First-principles data

Ba₃Dy₂P₄S₁₆ in Pbcn / r2SCAN0 / cell volume V (100 atoms): 2522 Å³ / volume per atom: 25.22 Å³